Computed values

PdTiGe in P-62m, +1% uniaxial deformation along [11-20], cell otherwise fixed / PET-OMat-S (machine-learned potential) / lowest ω<sub>opt</sub>(Γ) (< 0 if imaginary) 64.95 cm⁻¹
RbScC2O6 in R-3 / r2SCAN+D3(BJ) / lowest ω<sub>opt</sub>(Γ) (< 0 if imaginary) 86.08 cm⁻¹ / mean electronic dielectric constant ε<sub>∞</sub> 2.802 / direction-averaged n(0) 1.674 / extraordinary minus ordinary refractive index -0.250